Simulation summary

r²SCAN+rVV10 run on thallium protactinium plutonium selenide (Tl3PaPu3Se8) (space group R-3m) finished: splitting between the top valence band and the next same-spin band = 0.59 eV
r²SCAN+U run on magnesium aluminum chromium oxide (MgAlCrO4) (space group Imma) finished: splitting between the top valence band and the next same-spin band = 0.00 eV